Calculated properties

Q: What does r²SCAN give for KV5Se8 (Cm)?
A: The square root of the a-axis mean-square displacement of K at 298 K is 0.225 angstrom, the u_rms(K) along b at 298 K is 0.139 angstrom, the rms displacement of K along c at 298 K is 0.182 angstrom, the square root of the a-axis mean-square displacement of V at 298 K is 0.091 angstrom, the u_rms(V) along b at 298 K is 0.089 angstrom and the rms displacement of V along c at 298 K is 0.094 angstrom.

Task: estimate the r²SCAN+rVV10 result for orthorhombic SiP2 (Pnma).
Answer: square root of the a-axis mean-square displacement of Si at 298 K 0.101 angstrom, u_rms(Si) along b at 298 K 0.084 angstrom, rms displacement of Si along c at 298 K 0.112 angstrom, square root of the a-axis mean-square displacement of P at 298 K 0.107 angstrom, u_rms(P) along b at 298 K 0.091 angstrom and rms displacement of P along c at 298 K 0.111 angstrom

Task: estimate the r²SCAN+U result for BaMo2O2(P2O7)2 (P21/c).
Answer: square root of the a-axis mean-square displacement of P at 298 K 0.073 angstrom, u_rms(P) along b at 298 K 0.075 angstrom, rms displacement of P along c at 298 K 0.079 angstrom, square root of the a-axis mean-square displacement of O at 298 K 0.114 angstrom, u_rms(O) along b at 298 K 0.112 angstrom and rms displacement of O along c at 298 K 0.112 angstrom

Q: What does r²SCAN give for U2ZrS5 (Pnma)?
A: The square root of the a-axis mean-square displacement of S at 298 K is 0.088 angstrom, the u_rms(S) along b at 298 K is 0.082 angstrom and the rms displacement of S along c at 298 K is 0.082 angstrom.

Q: What does r²SCAN give for BaCu2S2 (Pnma)?
A: The square root of the a-axis mean-square displacement of S at 298 K is 0.095 angstrom, the u_rms(S) along b at 298 K is 0.087 angstrom and the rms displacement of S along c at 298 K is 0.085 angstrom.

Q: What does r²SCAN+rVV10 give for ordered BaSe0.2S0.8 (Immm)?
A: The square root of the a-axis mean-square displacement of Ba at 298 K is 0.098 angstrom, the u_rms(Ba) along b at 298 K is 0.100 angstrom, the rms displacement of Ba along c at 298 K is 0.099 angstrom, the square root of the a-axis mean-square displacement of Se at 298 K is 0.104 angstrom, the u_rms(Se) along b at 298 K is 0.099 angstrom and the rms displacement of Se along c at 298 K is 0.103 angstrom.

Q: What does r²SCAN give for double perovskite NaLa2RuO6?
A: The square root of the a-axis mean-square displacement of Na at 298 K is 0.089 angstrom, the u_rms(Na) along b at 298 K is 0.088 angstrom, the rms displacement of Na along c at 298 K is 0.083 angstrom, the square root of the a-axis mean-square displacement of La at 298 K is 0.082 angstrom, the u_rms(La) along b at 298 K is 0.076 angstrom and the rms displacement of La along c at 298 K is 0.080 angstrom.

Q: What does r²SCAN give for K2ZrF6 (C2/c)?
A: The square root of the a-axis mean-square displacement of F at 298 K is 0.126 angstrom, the u_rms(F) along b at 298 K is 0.122 angstrom and the rms displacement of F along c at 298 K is 0.134 angstrom.

Q: What does r²SCAN give for Ba(BF4)2 (C2/m)?
A: The square root of the a-axis mean-square displacement of Ba at 298 K is 0.115 angstrom, the u_rms(Ba) along b at 298 K is 0.107 angstrom, the rms displacement of Ba along c at 298 K is 0.125 angstrom, the square root of the a-axis mean-square displacement of B at 298 K is 0.116 angstrom, the u_rms(B) along b at 298 K is 0.112 angstrom and the rms displacement of B along c at 298 K is 0.125 angstrom.

Q: What does r²SCAN give for LuYO2(O2) (Cm)?
A: The square root of the a-axis mean-square displacement of O at 298 K is 0.071 angstrom, the u_rms(O) along b at 298 K is 0.076 angstrom and the rms displacement of O along c at 298 K is 0.075 angstrom.

Task: estimate the r²SCAN result for Bi7O5F11 (C2).
Answer: square root of the a-axis mean-square displacement of Bi at 298 K 0.089 angstrom, u_rms(Bi) along b at 298 K 0.092 angstrom, rms displacement of Bi along c at 298 K 0.088 angstrom, square root of the a-axis mean-square displacement of O at 298 K 0.102 angstrom, u_rms(O) along b at 298 K 0.109 angstrom and rms displacement of O along c at 298 K 0.082 angstrom

Q: What does r²SCAN give for La5Pd2O12 (C2/m)?
A: The square root of the a-axis mean-square displacement of La at 298 K is 0.068 angstrom, the u_rms(La) along b at 298 K is 0.070 angstrom, the rms displacement of La along c at 298 K is 0.074 angstrom, the square root of the a-axis mean-square displacement of Pd at 298 K is 0.059 angstrom, the u_rms(Pd) along b at 298 K is 0.057 angstrom and the rms displacement of Pd along c at 298 K is 0.064 angstrom.

Q: What does r²SCAN+U give for LiCrMo2O8 (P-1)?
A: The square root of the a-axis mean-square displacement of Li at 298 K is 0.120 angstrom, the u_rms(Li) along b at 298 K is 0.145 angstrom, the rms displacement of Li along c at 298 K is 0.160 angstrom, the square root of the a-axis mean-square displacement of Cr at 298 K is 0.068 angstrom, the u_rms(Cr) along b at 298 K is 0.069 angstrom and the rms displacement of Cr along c at 298 K is 0.076 angstrom.

Task: estimate the r²SCAN+rVV10 result for MgZnTe2 (Pmn21).
Answer: square root of the a-axis mean-square displacement of Mg at 298 K 0.146 angstrom, u_rms(Mg) along b at 298 K 0.137 angstrom, rms displacement of Mg along c at 298 K 0.145 angstrom, square root of the a-axis mean-square displacement of Zn at 298 K 0.135 angstrom, u_rms(Zn) along b at 298 K 0.141 angstrom and rms displacement of Zn along c at 298 K 0.132 angstrom

Q: What does r²SCAN give for Ba2HfO4 (I4/mmm)?
A: The rms displacement of Ba along c at 298 K is 0.073 angstrom, the rms displacement of Ba perpendicular to c at 298 K is 0.089 angstrom, the rms displacement of Hf along c at 298 K is 0.067 angstrom, the rms displacement of Hf perpendicular to c at 298 K is 0.054 angstrom, the rms displacement of O along c at 298 K is 0.094 angstrom and the rms displacement of O perpendicular to c at 298 K is 0.104 angstrom.

Q: What does r²SCAN give for CdAlIO6 (P-31c)?
A: The rms displacement of O along c at 298 K is 0.083 angstrom and the rms displacement of O perpendicular to c at 298 K is 0.075 angstrom.

Task: estimate the r²SCAN result for Pb2(SeO4)F2 (C2/c).
Answer: square root of the a-axis mean-square displacement of Pb at 298 K 0.125 angstrom, u_rms(Pb) along b at 298 K 0.124 angstrom, rms displacement of Pb along c at 298 K 0.120 angstrom, square root of the a-axis mean-square displacement of Se at 298 K 0.105 angstrom, u_rms(Se) along b at 298 K 0.092 angstrom and rms displacement of Se along c at 298 K 0.102 angstrom

Task: estimate the r²SCAN result for MgTiF6 (R-3).
Answer: rms displacement of Mg along c at 298 K 0.084 angstrom, rms displacement of Mg perpendicular to c at 298 K 0.086 angstrom, rms displacement of Ti along c at 298 K 0.076 angstrom, rms displacement of Ti perpendicular to c at 298 K 0.078 angstrom, rms displacement of F along c at 298 K 0.121 angstrom and rms displacement of F perpendicular to c at 298 K 0.118 angstrom

Task: estimate the r²SCAN result for Sc5Ge3 (P63/mcm).
Answer: rms displacement of Sc along c at 298 K 0.083 angstrom, rms displacement of Sc perpendicular to c at 298 K 0.078 angstrom, rms displacement of Ge along c at 298 K 0.093 angstrom and rms displacement of Ge perpendicular to c at 298 K 0.069 angstrom

Task: estimate the r²SCAN+rVV10 result for CsErZnSe3 (Cmcm).
Answer: square root of the a-axis mean-square displacement of Cs at 298 K 0.131 angstrom, u_rms(Cs) along b at 298 K 0.128 angstrom, rms displacement of Cs along c at 298 K 0.174 angstrom, square root of the a-axis mean-square displacement of Er at 298 K 0.090 angstrom, u_rms(Er) along b at 298 K 0.119 angstrom and rms displacement of Er along c at 298 K 0.090 angstrom

Task: estimate the r²SCAN result for La3SbO7 (Cmcm).
Answer: square root of the a-axis mean-square displacement of La at 298 K 0.070 angstrom, u_rms(La) along b at 298 K 0.092 angstrom, rms displacement of La along c at 298 K 0.068 angstrom, square root of the a-axis mean-square displacement of Sb at 298 K 0.055 angstrom, u_rms(Sb) along b at 298 K 0.061 angstrom and rms displacement of Sb along c at 298 K 0.052 angstrom

Task: estimate the r²SCAN result for yavapaiite-type BaGe(PO4)2 (C2/m).
Answer: square root of the a-axis mean-square displacement of Ba at 298 K 0.099 angstrom, u_rms(Ba) along b at 298 K 0.102 angstrom, rms displacement of Ba along c at 298 K 0.077 angstrom, square root of the a-axis mean-square displacement of Ge at 298 K 0.063 angstrom, u_rms(Ge) along b at 298 K 0.058 angstrom and rms displacement of Ge along c at 298 K 0.068 angstrom

Q: What does r²SCAN give for BaPr2In2O7 (P42/mnm)?
A: The rms displacement of O along c at 298 K is 0.096 angstrom and the rms displacement of O perpendicular to c at 298 K is 0.093 angstrom.

Task: estimate the r²SCAN+rVV10 result for CsTbCdSe3 (Cmcm).
Answer: square root of the a-axis mean-square displacement of Cd at 298 K 0.112 angstrom, u_rms(Cd) along b at 298 K 0.143 angstrom, rms displacement of Cd along c at 298 K 0.103 angstrom, square root of the a-axis mean-square displacement of Se at 298 K 0.105 angstrom, u_rms(Se) along b at 298 K 0.116 angstrom and rms displacement of Se along c at 298 K 0.105 angstrom